Calculated properties

- Hf4N (Pm-3m): the bands' velocities (r2SCAN, with PBEsol's spin-orbit correction) unscreened free-carrier plasma energy (r2SCAN meta-GGA, any SOC correction included) 3.94 eV